First-principles data

| Formula | Space group | Case | Functional | Result |
|---|---|---|---|---|
| Sc₅SbTe₄ | I4/m, tetragonal | - | r2SCAN+rVV10 | permittivity at 633 nm (ε1) 3.6; permittivity at 633 nm (ε2) 5.0 |
| CuIn3Si2 | P63/mmc | - | r2SCAN | volume 23.4 Å³ per atom |
| CaMg₈Cu₄ | I4/mmm, tetragonal | - | r2SCAN | permittivity at 633 nm (ε1) -16; permittivity at 633 nm (ε2) 10 |
| Ba2Te2SeS | P1 | +2.4% biaxial strain in the (001) plane | r2SCAN | lowest optical phonon at the zone centre (negative if imaginary) 35.20 cm⁻¹ |
| Ca2PtGe3 | Cm | - | r2SCAN | states at the Fermi level per eV per atom of its element (Ca 3d) 0.15; states at the Fermi level per eV per atom of its element (Pt 5d) 0.17; states at the Fermi level per eV per atom of its element (Ge 4s) 0.037; states at the Fermi level per eV per atom of its element (Ge 4p) 0.25 |
| Cs4RbZn3F12 | Im-3m | - | HSE06 | calculated gap of one spin 7.70 eV |
| C9H10N4O2S | P-1 | - | r2SCAN+SOC | valence spin splitting 0.00 meV; valence spin splitting coefficient α 0.00 eV Å; conduction spin splitting 0.00 meV; conduction spin splitting coefficient α 0.00 eV Å |
| Ba₂GaSbO | P2₁/m, monoclinic | at 300 kelvin | r2SCAN+rVV10 | lattice thermal conductivity within one 100 nm grain (a) 1.5 W/(m K); lattice thermal conductivity within one 100 nm grain (b) 2.4 W/(m K); lattice thermal conductivity within one 100 nm grain (c) 1.3 W/(m K) |
| LiAl(PO4)(OH) | P-1 | - | r2SCAN | electrons per atom (filled shells, Al 3p) 0.7; band centre from the valence band top (filled shells, Al 3p) -4.98 eV; electrons per atom (filled shells, H 1s) 0.3; band centre from the valence band top (filled shells, H 1s) -5.65 eV; electrons per atom (filled shells, P 3p) 1.1; band centre from the valence band top (filled shells, P 3p) -5.26 eV |
| Ca2SbSe | C2/m | - | r2SCAN+rVV10 | plasma frequency 3.50 eV; rms Fermi velocity 6.85 ×10⁵ m/s; resistivity times mean free path 28.4 ×10⁻¹⁶ Ω m²; lowest plasma frequency 0.18 eV; highest plasma frequency 4.74 eV; resistivity times mean free path along best axis 14.8 ×10⁻¹⁶ Ω m² |
| Ti5MoMn6 | Immm | - | r2SCAN | mean Bader charge (Ti) 1.17 e; mean Bader charge (Mo) -0.20 e; mean Bader charge (Mn) -0.94 e |
| Ba₃Au₃Sn | C2/m, monoclinic | - | r2SCAN | mean Bader basin volume (Ba) 30.0 Å³; mean Bader basin volume (Au) 35.8 Å³; mean Bader basin volume (Sn) 30.2 Å³ |